{"compound": "Zn5GaAl2", "space_group": "No. 55", "method": "DFT-r2SCAN", "CIELAB lightness L*": 91, "color coordinate a*": 2, "CIELAB b*": -5, "CIELAB chroma C*": 5}
{"compound": "CaY2Cu6", "space_group": "No. 191", "method": "DFT-r2SCAN", "CIELAB lightness L*": 83, "color coordinate a*": 7, "CIELAB b*": 14, "CIELAB chroma C*": 15}
{"compound": "YSc2PdO", "space_group": "No. 123", "method": "DFT-r2SCAN", "CIELAB lightness L*": 73, "color coordinate a*": -5, "CIELAB b*": 8, "CIELAB chroma C*": 9}
{"compound": "La2Rh2Sn", "space_group": "No. 15", "method": "DFT-r2SCAN", "CIELAB lightness L*": 76, "color coordinate a*": 1, "CIELAB b*": 0.00, "CIELAB chroma C*": 1}